[DFT (r2SCAN)] PdEu2Si3 [P6/mmm]: net magnetization = 1.16 μ_B/atom
[DFT (r2SCAN)] PdAgF3 [I4/mcm]: net magnetization = 0.00 μ_B/atom
[r2SCAN+D4] CdP2H6Br2 [Cmcm]: net magnetization = 0.00 μ_B/atom
[DFT (r2SCAN)] ZrAlTe [P4/nmm]: net magnetization = 0.00 μ_B/atom
[DFT (r2SCAN)] ScPt2BiO8 [C2/m]: net magnetization = 0.00 μ_B/atom
[DFT (r2SCAN)] Os4W3B3 [P6_3mc]: net magnetization = 0.00 μ_B/atom
[r2SCAN+rVV10] UPdBa2O6 [C2/m]: net magnetization = 0.00 μ_B/atom
[DFT (r2SCAN)] CuTl2PS4 [C2]: net magnetization = 0.00 μ_B/atom
[DFT (r2SCAN)] TlKO2 [R-3m]: net magnetization = 0.00 μ_B/atom
[r2SCAN+rVV10] Ba2PI [P-3m1]: net magnetization = 0.00 μ_B/atom
[DFT (r2SCAN)] PbB2O2F4 [P1]: net magnetization = 0.00 μ_B/atom
[DFT (r2SCAN)] Ir5FeMn3Sc [I4_1md]: net magnetization = 0.00 μ_B/atom
[r2SCAN+rVV10] Li3SrAlO4 [P1]: net magnetization = 0.00 μ_B/atom
[DFT (PBE)] Au5KCs4 [P3m1]: net magnetization = 0.00 μ_B/atom
[DFT (PBE)] NbTiO4 [P2_1/c], (001) slab, 10.2 Å film (remark: doubtful): net magnetization = 0.16 μ_B/atom
[DFT (r2SCAN)] FeMnCsAs2 [Cccm]: net magnetization = 0.00 μ_B/atom
[r2SCAN+U] Co3Ca7O10 [P1]: net magnetization = 0.15 μ_B/atom
[DFT (PBEsol)] ThIrSi [P63/mmc]: net magnetization = 0.00 μ_B/atom
[r2SCAN+rVV10] CuKP2Se5 [P2_1/c]: net magnetization = 0.00 μ_B/atom
[hybrid DFT (HSE06)] Ga4CdBaO8 [Imm2]: net magnetization = 0.00 μ_B/atom
[r2SCAN+U] Ca2FeSbO6 [R3]: net magnetization = 0.00 μ_B/atom
[DFT (r2SCAN)] RhGd2As2 [P6_3/mmc]: net magnetization = 0.00 μ_B/atom
[r2SCAN+rVV10] CaN2 [C2/c]: net magnetization = 0.00 μ_B/atom
[DFT (PBE)] NbYF8 [P4_2/mmc]: net magnetization = 0.00 μ_B/atom
[r2SCAN+rVV10] HgBaSe2 [Cmc2_1]: net magnetization = 0.00 μ_B/atom
[r2SCAN+rVV10] sodium ditelluride [P6_3/mmc]: net magnetization = 0.00 μ_B/atom
[DFT (PBE)] Al8Zn8Pd7V6 [Fm-3m]: net magnetization = 0.00 μ_B/atom
[DFT (PBE)] V3TaB4 [Pmm2]: net magnetization = 0.00 μ_B/atom
[r2SCAN+rVV10] La2SbN [P4/nmm]: net magnetization = 0.00 μ_B/atom
[DFT (PBE)] Al2Os3La [P6/mmm]: net magnetization = 0.00 μ_B/atom
[HSEsol] Cd4CsP3 [P4/mmm]: net magnetization = 0.00 μ_B/atom
[r2SCAN+rVV10] RePdCl6 [R-3]: net magnetization = 0.12 μ_B/atom